Simulation summary

crystal	space group	case	theory	result
strontium platinum titanium oxide (Sr2PtTiO6)	#87	F_{i}	the study of a defect (r2SCAN, against HSE06's band edges, with one trapped carrier's self-interaction removed)	mid-gap defect formation energy in the most favourable chemical-potential limit 3.44 eV; interstitial formation energy at mid-gap (elemental reference) -0.21 eV
Cu2 Mg1 Na2 Te4 Zn1	#11	H_{i}	the study of a defect (r2SCAN, against HSE06's band edges)	mid-gap defect formation energy in the most favourable chemical-potential limit 1.12 eV
copper cadmium aluminum telluride (CuCd2AlTe4)	#121	H_{i}	the study of a defect (r2SCAN+rVV10, against HSE06's band edges)	mid-gap defect formation energy in the most favourable chemical-potential limit 1.76 eV
Cd3Sc2Ge3O12 garnet	-	V_{O}	the study of a defect (r2SCAN, against HSE06's band edges)	mid-gap defect formation energy in the most favourable chemical-potential limit 0.03 eV
TaON	C2/m	interstitial Ag	the study of a defect (r2SCAN, against HSE06's band edges)	mid-gap defect formation energy in the most favourable chemical-potential limit 0.63 eV; interstitial formation energy at mid-gap (elemental reference) 0.63 eV
lithium niobium oxide (LiNb3O8)	#14	Li_{i}	the study of a defect (r2SCAN, against HSE06's band edges, with one trapped carrier's self-interaction removed)	mid-gap defect formation energy in the most favourable chemical-potential limit -0.98 eV; interstitial formation energy at mid-gap (elemental reference) -2.99 eV
barium tin sulfide (BaSn2S3)	#11	Ag_{i}	the study of a defect (r2SCAN+rVV10, against HSE06's band edges)	mid-gap defect formation energy in the most favourable chemical-potential limit 1.13 eV; interstitial formation energy at mid-gap (elemental reference) 1.13 eV
Fe1 P1 S1	#14	Co_{Fe}	the study of a defect (r2SCAN, against HSE06's band edges)	mid-gap defect formation energy in the most favourable chemical-potential limit 0.05 eV
Ag2 As1 Cu1 O4	#1	Mo_{Ag}	the study of a defect (r2SCAN, against HSE06's band edges)	mid-gap defect formation energy in the most favourable chemical-potential limit 3.35 eV
C1 S3 Tl2	#15	B_{C}	the study of a defect (r2SCAN+rVV10, against HSE06's band edges, with one trapped carrier's self-interaction removed)	mid-gap defect formation energy in the most favourable chemical-potential limit -0.37 eV
B4 C1	#8	Au_{i}	the study of a defect (r2SCAN, against HSE06's band edges)	mid-gap defect formation energy in the most favourable chemical-potential limit 8.72 eV; interstitial formation energy at mid-gap (elemental reference) 8.72 eV
lithium copper tantalum selenide (LiCu2TaSe4)	#111	Hf_{Ta}	the study of a defect (r2SCAN, against HSE06's band edges)	mid-gap defect formation energy in the most favourable chemical-potential limit 1.13 eV